DFT results

formula & space group & case & method & remark & result \\
\hline
RhMnBaO$_6$ & P312 & at 600 kelvin & r²SCAN & - & median phonon group velocity (heat-carrying modes, minimum-κ direction) 1.9 km s⁻¹; median phonon lifetime (heat-carrying modes, minimum-κ direction) 5.2 ps \\
SnLaTe & I4/mmm & - & r²SCAN+rVV10 & - & unscreened Drude plasma frequency ħω_p 4.34 eV; lowest unscreened intraband plasma energy over electric-field directions 1.57 eV; lowest plasmon energy ħω_pl 14.60 eV; percentage of solar radiation absorbed by an opaque slab 53 %; luminous transmittance of a 10 nm thick film 54 %; width of the energy range where the principal components of Re ε differ in sign 0.21 eV \\
CaRhSe3 & Cmcm & +2% biaxial strain in the (001) plane, other dimensions held & r²SCAN-L & - & theoretical VBM–CBM gap 0.0 eV \\
Y3Cu3Sb4 & I-43d & O on Sb's site, in the growth that favours it most & r²SCAN with HSE06 band edges & - & formation energy (charge +1, Fermi level at VBM) 3.71 eV; formation energy (charge 0, Fermi level at VBM) 4.01 eV; formation energy (charge -1, Fermi level at VBM) 4.52 eV; formation energy (charge -2, Fermi level at VBM) 5.32 eV; formation energy (charge -3, Fermi level at VBM) 6.16 eV \\
huntite CaMg$_3$C$_4$O$_{12}$ & - & native O interstitial (O$_{\mathrm{i}}$) & r²SCAN with HSE06 band edges & further charges may be stable & E$_{ZPL}$ (electron capture, initial charge -1) 3.78 eV; average phonon energy ⟨ħω⟩ for electron trapping at a defect of charge -1 95 meV \\
Ti$_4$FeMgO$_{10}$ & Amm2 & at 600 kelvin & r²SCAN+U & - & lattice thermal conductivity along the a axis 3.6 W/m·K; b-axis lattice thermal conductivity 4.5 W/m·K; lattice part of the thermal conductivity along c 4.2 W/m·K \\
LiU3O8 & Amm2 & - & r²SCAN+U & - & rms vibrational amplitude of lithium along a single axis at T = 0 K 0.083 Å; rms vibrational amplitude of uranium along a single axis at T = 0 K 0.025 Å; rms vibrational amplitude of oxygen along a single axis at T = 0 K 0.063 Å \\
W$_{17}$O$_{47}$ & P2/m & - & r²SCANh & - & crystal density 7.55 g/cm3 \\
amorphous cobalt-iron-tantalum alloy (55 at.% Co, 29 at.% Fe and 16 at.% Ta) & - & - & r²SCAN & a learned potential made the glass & mass per unit volume 10.47 g/cm3; mean coordination 12.7; average bond distance 2.613 Å; energy of formation from the elements 0.0559 eV atom⁻¹ \\
HoLiK$_2$Cl$_6$ & P2$_1$/c & - & r²SCAN+rVV10 & - & electron DOS effective mass 7.6 m_e; conduction band effective density of states N$_c$ at 300 K 5.2e+20 per cm³; energy separation between the two lowest conduction bands 0.00 eV; effective mass (holes) 6.1 m_e; density-of-states mass m$_d$* for holes 13 m_e; N$_v$ at 300 K 1.2e+21 per cm³ \\
NbCu$_2$EuSr$_2$O$_8$ & I4/mcm & - & r²SCAN+U & - & theoretical VBM–CBM gap 0.5 eV \\
Cu$_3$FeC$_6$N$_6$ & P$\bar{3}$1m & at the lattice parameters of FeAg$_3$C$_6$N$_6$ & PBEsol+DMFT & - & largest persistent d-electron local moment in the paramagnet 0.916 μB; highest instantaneous on-site magnetic moment of the d electrons 1.653 μB \\